First-principles data

| Compound | Space group | System | Method | Result |
|---|---|---|---|---|
| In2SiGeO6 | P31m | - | WC | effective mass of electrons 0.27 m_0 |
| Cd3Zn4O7 | Cm | Mn_Zn (site 3 of 4), 1 in 12 | r2SCAN | length of lattice vector a 5.795 Å; lattice parameter b 3.346 Å; lattice constant c 19.77 Å; average nearest-neighbor distance at the 4-coordinate dopant site 2.049 Å; lattice volume change on a per-atom basis 0.481 % |